| Formula | Symmetry | Method | Result |
|---|---|---|---|
| 2H-molybdenum disulphide | P63/mmc | r2SCAN+rVV10 | mean linear thermal expansion (1000 K) 7.6 ppm/K; mean linear thermal expansion (1300 K) 7.6 ppm/K |
| Y2GaSn | P21/m | r2SCAN | states at the Fermi level 0.65 per eV per atom |
| BaCa(HPO4)2 | P21/c | r2SCAN | nearest neighbours (H–O) 1.02 Å; nearest neighbours (P–O) 1.52 Å; nearest neighbours (Ca–O) 2.35 Å; nearest neighbours (Ba–O) 2.68 Å |
| Al2Si2SO5 | Cm | HSE06 | formation energy -2.41 eV per atom |